DFT results

1. RuO₄ (I-42m): r2SCAN+D3(BJ) bulk modulus 15 GPa
2. MnIr₄Ga₃ (Pmmm): DFT (r2SCAN) bulk modulus 240 GPa